Computed values

r2SCAN+rVV10 run on Sb4Se3 in R-3m finished: heat capacity Cv at 50 K = 91.0 J/(mol K), heat capacity Cv at 100 K = 142.8 J/(mol K), heat capacity Cv at 200 K = 165.2 J/(mol K), heat capacity Cv at 298 K = 170.1 J/(mol K), heat capacity Cv at 600 K = 173.6 J/(mol K), heat capacity Cv at 1000 K = 174.3 J/(mol K)